Simulation summary

| formula | space group | system | theory | Ec − ε(2+/1+) [eV] | ε(1+/0) − Ev [eV] | Ec − ε(1+/0) [eV] |
|---|---|---|---|---|---|---|
| Cs3AsS4 | Pnma | N on S's site, site 4c at 0.21 0.25 0.75 | r2SCAN+rVV10 with HSE06 band edges | 3.23 | 1.10 | 2.37 |